Computed values

When tetragonal SrAgAs (space group I4_1md) is calculated with r2SCAN+rVV10, the cell volume (Z = 4) is 301.2 Å³.
When Ba2CaGa2N4 (space group Pnna) is calculated with r2SCAN+rVV10, the unit cell volume (36 atoms) is 601.2 Å³ and the volume per atom is 16.70 Å³.